DFT results

At the HSE06 level, a N atom occupying an O lattice site in BaLa₂ZnO₅ (#140) (16l Wyckoff site, x = 0.15, y = 0.65, z = 0.37) shows a (3+/2+) defect level above the top of the valence band of 0.81 eV, a (3+/2+) defect level below the bottom of the conduction band of 3.84 eV, a (2+/0) defect level above the top of the valence band of 1.15 eV, a (2+/0) defect level below the bottom of the conduction band of 3.51 eV, a (0/1-) defect level above the top of the valence band of 1.68 eV and a (0/1-) defect level below the bottom of the conduction band of 2.97 eV. According to r2SCAN, Zr₆₀B₄₀ glass (remark: a learned potential made the glass) has a volumetric mass density of 6.033 g cm⁻³ and a formation energy per atom (E_form) of -0.329 eV per atom. At the r2SCAN with HSE06 band edges level, a N atom occupying a P lattice site in Cd₂GeP₄ (#62) (4c site (0.1, 0.25, 0.42), most favorable growth conditions for this defect) shows a formation energy with the Fermi level at midgap of 1.93 eV. At the r2SCAN level, BaInIO₆ (#149) shows a mean on-site interatomic force constant (IFC) for Ba of 85 N/m, a mean on-site interatomic force constant (IFC) for In of 287 N/m, a mean on-site interatomic force constant (IFC) for I of 857 N/m and a mean on-site interatomic force constant (IFC) for O of 218 N/m.